DFT (PBEsol) predicts that GaScAl2N4 (Cm) has a unit-cell volume of 149.3 Å³ and a number of formula units Z of 2.
r²SCAN+rVV10 predicts that Pb4Sn2SeSTe4 (C2) has a unit-cell volume of 749.3 Å³ and a number of formula units Z of 2.
PET-OMat (a learned potential that was trained on PBE), at its own relaxed structure and not DFT's gives L12 LaPd3 (Pm-3m) a unit-cell volume of 75.68 Å³ and a number of atoms in the cell of 4.
DFT (r2SCAN) gives Al3CoZr2 (#194) a unit-cell volume of 199.3 Å³ and a number of formula units Z of 2.